DFT results

According to r2SCAN, Na4Ni5Pd (Cm) has a DOS near EF (about ±0.4 eV) of 0.638 states/eV per atom, a degree of spin polarisation around EF of -59.13 % and a largest atomic spin magnetic moment of 0.863 μ_B. According to r2SCAN, YBiRuO6 (P-31c) has a bulk modulus B of 106 GPa. At the r2SCAN level, CaAu2Zn5 (Immm) shows a width of the hyperbolic region of 0.00 eV and a mean interband ε″ (800–2500 nm) of 49. According to r2SCAN, spinel Y2MgS4 (300 K) has a frequency at 50% cumulative lattice thermal conductivity for 100 nm grains of 67 cm⁻¹ and a frequency at 90% cumulative lattice thermal conductivity for 100 nm grains of 187 cm⁻¹.